Calculated properties

Q: What does DFT (r2SCAN) give for ordered Hf₀.₅Ti₀.₅Mn (space group #123)?
A: The reflectance (450 nm) is 40 %, the reflectance (550 nm) is 37 %, the reflectance (633 nm) is 36 % and the reflectance (650 nm) is 36 %.

Task: estimate the DFT (r2SCAN) result for Ca₂YZn₄Si₄ (space group #71).
Answer: reflectance (450 nm) 47 %, reflectance (550 nm) 43 %, reflectance (633 nm) 43 % and reflectance (650 nm) 43 %

Q: What does DFT (r2SCAN) give for Sc2NiPdC (space group P4/mmm)?
A: The reflectance (450 nm) is 37 %, the reflectance (550 nm) is 53 %, the reflectance (633 nm) is 51 % and the reflectance (650 nm) is 52 %.

Task: estimate the DFT (r2SCAN) result for SrIn5Ga2 (space group Immm).
Answer: reflectance (450 nm) 77 %, reflectance (550 nm) 76 %, reflectance (633 nm) 74 % and reflectance (650 nm) 73 %